Calculated properties

[MN12-SX] ZrSi5C6 (P-4m2): theoretical electronic band gap = 1.55 eV
[TASK] Rb5O2F (Cmcm): theoretical electronic band gap = 2.42 eV
[r2SCAN+rVV10 with HSE06 band edges] tetragonal SrWO4(001) on a tetragonal NiSi3P4(100) substrate: Ev(SrWO4) - Ev(NiSi3P4) = -2.63 eV, Ec(SrWO4) - Ec(NiSi3P4) = 2.41 eV
[WC] MgHfIrIn (F-43m): theoretical direct band gap = 1.162 eV
[r2SCAN+rVV10] C19H12CoN4O4 (Cc): effective mass of holes within the layers = 32 m0, hole density-of-states effective mass = 11 m0, 300 K effective density of valence-band states NV = 8.6e+20 per cm³, VB1–VB2 splitting in the spin channel of the VBM = 0.00 eV, absolute VBM↑–VBM↓ separation = 0.09 eV
[DFT-r2SCAN] CuPO4 (Pnma) (remark: elastically unstable): theoretical density = 3.39 g/cm^3
[r2SCAN, harmonic] HfTi2O6 (I41/amd, #141): lowest zone-centre optical mode frequency calculated with r2SCAN (negative if imaginary) = -123 1/cm, frequency of the top phonon branch at Γ at the r2SCAN level, ignoring LO-TO splitting = 715 1/cm, lowest wavenumber of the cell-doubling phonons calculated with r2SCAN (negative if imaginary) = -123 1/cm, largest-magnitude imaginary frequency in the r2SCAN phonon spectrum (shown as negative, 0 if none) = -123 1/cm, highest r2SCAN phonon frequency = 871 1/cm
[DFT-HSE06] Ba7MnFe6F34 (C2/m, #12): max. abs. magnetic moment per Mn atom (within atomic spheres) = 4.17 Bohr magnetons, max. abs. magnetic moment per Fe atom (within atomic spheres) = 4.10 Bohr magnetons, max. abs. magnetic moment per F atom (within atomic spheres) = 0.10 Bohr magnetons
[r2SCAN + SOC] LiSr3TaO6 (R-3c, #167), conduction electrons: maximum S²σ/τ at 300 K = 17 ×10¹⁰ W/(m K² s), maximum S²σ/τ at 600 K = 29 ×10¹⁰ W/(m K² s), maximum S²σ/τ at 900 K = 32 ×10¹⁰ W/(m K² s)
[DFT-r2SCAN] Cs2Rb3F6 (C2/m, #12): F 2p contribution to N(EF) in states per eV per F atom = 1.70
[DFT-r2SCAN] ZnSnF4 (P1): Zn–F nearest-neighbor distance = 1.94 Å, Sn–F nearest-neighbor distance = 2.07 Å
[r2SCAN+rVV10] SnSe2 on HfS2: E_bind = 13.18 meV/Å^2, interlayer distance d = 3.422 Å, interface dipole Δ = -0.047 eV